- C$_{14}$H$_{14}$CdN$_{4}$O$_{4}$ (space group Iba2): r²SCAN+rVV10 unit cell volume 1413 Å³, number of atoms in the cell 148
- Ba$_{3}$Pd$_{4}$Al$_{4}$ (space group Immm): r²SCAN unit cell volume 500.1 Å³, number of formula units Z 2
- CaSb$_{2}$S$_{4}$ (space group C2): r²SCAN+rVV10 unit cell volume (28 atoms) 708.4 Å³
- BaPbF$_{2}$Br$_{2}$ (space group P4mm): PET-MAD-S 1.6 (machine-learned potential) unit cell volume 142.9 Å³, number of atoms in the cell 6
- ordered In$_{0.4}$Ga$_{0.6}$P$_{0.2}$As$_{0.8}$ (space group Imm2): PET-OMat-S+D3(BJ) (machine-learned potential) unit cell volume 490.1 Å³, number of atoms in the cell 20
- MoP$_{4}$ (space group C2/m): r²SCAN unit cell volume (10 atoms) 163.5 Å³
- GeSSe (space group P3m1): PBE+D3(BJ) unit cell volume 124.7 Å³, number of formula units Z 2, volume per atom 20.79 Å³
- Na$_{5}$AuAs$_{2}$ (space group R$\bar{3}$m): r²SCAN unit cell volume (hexagonal axes, Z = 3) 558.0 Å³
- Cu$_{3}$Sn (space group P6$_{3}$/mmc): AM05 unit cell volume 110.9 Å³, number of formula units Z 2
- MnPd3 (space group P63/mmc): PET-OMat-S (machine-learned potential) unit cell volume (8 atoms) 121.2 Å³
- Sc$_{4}$Al$_{3}$GaO$_{12}$ (space group P$\bar{1}$): TM unit cell volume 191.1 Å³, number of formula units Z 1
- ordered Sn$_{1.5}$Si$_{0.5}$Pb (space group Cm): r²SCAN unit cell volume (12 atoms) 412.3 Å³
- NaAlTe$_{2}$ (space group I$\bar{4}$2d): DFT-LDA unit cell volume 504.0 Å³, number of atoms in the cell 16
- La$_{5}$CoIn (space group P4/mmm): GGA-PBEsol unit cell volume 196.9 Å³, number of formula units Z 1, volume per atom 28.12 Å³
- Ir$_{2}$SbAsTe$_{2}$ (space group P2$_{1}$): r²SCAN unit cell volume 254.1 Å³, number of atoms in the cell 12
- HgSnSe (space group Cmme): r²SCAN+rVV10 unit cell volume (Z = 4) 318.6 Å³